Calculated properties

orthorhombic CuCo2Ge2 in Pmma, orthorhombic was studied in r2SCAN, where its conventional cell volume (10 atoms) equals 125.7 Å³.
monoclinic TcTi2O6 in C2/m, monoclinic was studied in r2SCAN, where its conventional cell volume equals 421.6 Å³ and its number of atoms in the cell equals 36.